r2SCAN run on YNi4As2 in P4_2/mnm finished: highest phonon energy = 35 meV
r2SCAN run on Sr2PdAuAs2 in P-6m2 finished: highest phonon energy = 28 meV
r2SCAN run on ScNiC2 in P4/nmm finished: highest phonon energy = 170 meV
r2SCAN run on Y3MgN in Pm-3m finished: highest phonon energy = 51 meV
r2SCAN run on Sc3Ni6Al2 in Im-3m finished: highest phonon energy = 48 meV
r2SCAN run on La6Ni6P17 in I-43m finished: highest phonon energy = 54 meV
PBEsol+SOC run on Cr3Si-type Mo3Pt finished: highest phonon energy = 33 meV
r2SCAN run on HoCu4Ag in F-43m finished: highest phonon energy = 35 meV
r2SCAN run on Cu2PSe4 in I-42m finished: highest phonon energy = 50 meV
r2SCAN run on Sc3RhAl3Si2 in P-62m finished: highest phonon energy = 51 meV
r2SCAN run on Ti2GeN in P63/mmc finished: highest phonon energy = 72 meV
r2SCAN run on Ti2CN in R-3m finished: highest phonon energy = 89 meV
PBEsol on HSE06 bands+SOC run on aluminium antimonide in F-43m, conduction electrons (remark: The power factor isn't converged with the carriers' mesh of wavevectors) finished: highest phonon energy = 42 meV
PBEsol+SOC run on BaAu2 in P6/mmm finished: highest phonon energy = 16 meV
r2SCAN run on Sc3Ir2PdSn3 in P-62m finished: highest phonon energy = 36 meV
r2SCAN run on ScHfN2 in P4/mmm finished: highest phonon energy = 75 meV